Computed values

With r2SCAN, we obtain for tetragonal F2 K3 O5 Pu2 [#139] an energy above the convex hull of 101 meV/atom, a cohesive energy per atom of 5.02 eV per atom, a DOS at E$_{F}$ of 0.93 per eV per atom, a Sommerfeld constant without mass enhancement of 26.3 mJ/(mol K²), a density ρ of 5.86 g/cm³ and an E$_{form}$ (SOC) of -2.986 eV per atom.
With PBEsol+DMFT, we obtain for tetragonal Mn1 Pd4 Ti3 [#123] an electronic specific heat coefficient of 14.240 mJ/(mol K²).